First-principles data

Task: estimate the DFT-r2SCAN result for Al3 N4 Sc1 in Amm2, #38.
Answer: net moment per formula unit 0.00 μB